formula	symmetry	case	observed	functional	remark	surface energy per unit area [J/m^2]
Zr2AlN	P63/mmc	(10-10) surface	-	r2SCAN+rVV10	-	2.1
CaCuSb (10-13)	P6<sub>3</sub>/mmc, No. 194	-	-	r2SCAN+rVV10	-	1.1
Pb3SSeTe	P3m1	(11-20)-oriented surface, 6.5 Å film	-	r2SCAN meta-GGA	doubtful: it includes the strain energy of another functional's geometry	0.5
La<sub>2</sub>AlGe (001)	Pmmn, No. 59	-	-	DFT (PBE)	-	0.6
Ir<sub>2</sub>SiB<sub>2</sub> (001)	I4/mmm, No. 139	-	-	DFT (PBE)	-	1.2
Zr<sub>2</sub>Ni (110)	I4/mmm, No. 139	no spin	-	r2SCAN meta-GGA	-	1.7
Ta6Mo	C2/m	(001) surface, 21.7 Å film	-	EAM (force field)	-	2.4
NaCl-type KI (210)	-	-	KI (Fm-3m): surface energy = 0.139 J/m² ((001) face, extrapolated to 0 K, cleavage or contact angle)	r2SCAN+rVV10	-	0.2
ScAlO3	C2/m	(001) surface, 6.4 Å film	-	RPBE	doubtful: it includes the strain energy of another functional's geometry	0.8
HfHg2B	P-3m1	(0001) surface	-	r2SCAN meta-GGA	-	0.5
Ga<sub>2</sub>AlPAs<sub>2</sub> (11-20)	P3m1, No. 156	6.0 Å film	-	r2SCAN meta-GGA	doubtful: it includes the strain energy of another functional's geometry	0.9
CoFe (100)	Cmmm, No. 65	4.2 Å film	-	SevenNet-0 (machine-learned potential)	-	3.0
ThAl (010)	Cmcm, No. 63	-	-	DFT (PBE)	-	0.9
Na<sub>2</sub>Pd<sub>2</sub>Ag (001)	Immm, No. 71	-	-	r2SCAN meta-GGA	-	0.5
delta-TiH<sub>2</sub> (110)	-	14.1 Å film	-	DFT (PBEsol)	doubtful: it includes the strain energy of another functional's geometry	1.9
Al<sub>2</sub>NP (11-20)	R3m, No. 160	6.9 Å film	-	DFT (PBEsol)	-	0.6
Sc<sub>2</sub>Au (112)	Pnma, No. 62	-	-	r2SCAN meta-GGA	-	1.5
LaPtGe<sub>2</sub> (105)	Immm, No. 71	-	-	r2SCAN meta-GGA	-	0.9
NiAs-type PtBi (11-20)	-	-	-	DFT (PBE)	-	0.6
antiperovskite Ce<sub>3</sub>InN (100)	-	-	-	DFT (PBE)	-	1.0
Pb<sub>2</sub>CGe (11-20)	R3m, No. 160	4.0 Å film	-	DFT (PBEsol)	-	0.5
AcTlSi (015)	Imma, No. 74	-	-	r2SCAN meta-GGA	-	0.6
rock-salt YS (001)	Fm-3m, No. 225	21.8 Å film	-	DFT (PBEsol)	-	0.7
Co2TaSn	Fm-3m	(110) surface	-	r2SCAN meta-GGA	-	1.6